Rb₅Tc₂O₆ (C2/c); r2SCAN; spin splitting between the valence band edges 1.23 eV; opposite-spin conduction band edge above the CBM 0.17 eV
6H-Ba₃YRu₂O₉; r2SCAN; compression modulus 130 GPa
Gd(OH)S (P2₁/m); r2SCAN; antiferromagnetic ordering temperature 2.8 K; T_MF 7.7 K; Weiss constant θ -17 K
alpha-Al2O3 (R-3c), Ca on Al's site next to Mg on Al's site; r2SCAN (remark: the host may rearrange around Ca_Al–Mg_Al(+1)); (+/0) level relative to the valence band maximum 0.04 eV
K₃AmSi₂O₇ (Cmcm); r2SCAN; spin splitting between the valence band edges 2.29 eV; opposite-spin conduction band edge above the CBM 1.39 eV
GeSb₂Te₄ (0001) on WSe₂ (0001); r²SCAN+rVV10; work of separation per unit area 0.27 J/m2; d_min (film–substrate) 3.69 Å; dipole-induced potential shift at the interface 0.02 eV
interface of β-Ga₂O₃ with β-Al₁.₂₅In₀.₂₅Ga₀.₅O₃, pseudomorphic on β-Al₁.₂₅In₀.₅Ga₀.₂₅O₃(010); a dielectric-dependent hybrid + spin-orbit coupling; CBO (second layer − the first layer) 0.745 eV; computed bandgap of the first layer 5.001 eV; computed bandgap of the second layer 5.891 eV
Sc3MgNi4 (R-3m); r2SCAN; scandium 3d density of states at the Fermi energy per eV per scandium atom 0.56; nickel 3d density of states at the Fermi energy per eV per nickel atom 0.48